Formula & Space group & System & Theory & Result \\
\hline
CdSbO2Cl & No. 11 & - & SevenNet-0+D3(BJ) (machine-learned potential) & frequency of the lowest Γ-point optical mode (negative values denote imaginary frequencies) 67.07 1/cm \\
CaCu4P2 & No. 166 & - & DFT-PBEsol & frequency of the lowest Γ-point optical mode (negative values denote imaginary frequencies) 95.14 1/cm \\
Nb2CrMn & No. 225 & - & DFT-r2SCAN & frequency of the lowest Γ-point optical mode (negative values denote imaginary frequencies) 236.6 1/cm \\
Ca2MgPd2 & No. 71 & ε_biax = +0.8% in the (001) plane & DFT-PBEsol & frequency of the lowest Γ-point optical mode (negative values denote imaginary frequencies) 96.28 1/cm \\
Cd3Hg2ZnTe6 & No. 8 & - & Stillinger-Weber (force field) & frequency of the lowest Γ-point optical mode (negative values denote imaginary frequencies) 41.52 1/cm \\
dihafnium sulfide (Hf2S) & No. 194 & ε_biax = -0.75% in the (0001) plane & MACE-MPA-0 (machine-learned potential) & frequency of the lowest Γ-point optical mode (negative values denote imaginary frequencies) 59.20 1/cm \\
Y2CuGa & No. 225 & - & DFT-r2SCAN & frequency of the lowest Γ-point optical mode (negative values denote imaginary frequencies) 72.96 1/cm \\
In6As5Sb & No. 25 & - & DFT-r2SCAN & frequency of the lowest Γ-point optical mode (negative values denote imaginary frequencies) 37.60 1/cm; mean phonon thermal conductivity κph at a temperature of 300 K 14.19 W/mK; directionally averaged lattice thermal conductivity at room temperature without isotope scattering 14.22 W/mK \\
Sr2Ag2Al & Immm & - & DFT-r2SCAN & frequency of the lowest Γ-point optical mode (negative values denote imaginary frequencies) 77.32 1/cm \\
Mg5VO6 & C2/m & - & DFT-r2SCAN & frequency of the lowest Γ-point optical mode (negative values denote imaginary frequencies) 269.0 1/cm \\
NbRhIr2 & No. 123 & - & DFT-HSE06 & frequency of the lowest Γ-point optical mode (negative values denote imaginary frequencies) 143.1 1/cm \\
Nb4Li3 & P6/mmm & - & MACE-MPA-0 (machine-learned potential) & frequency of the lowest Γ-point optical mode (negative values denote imaginary frequencies) 41.53 1/cm \\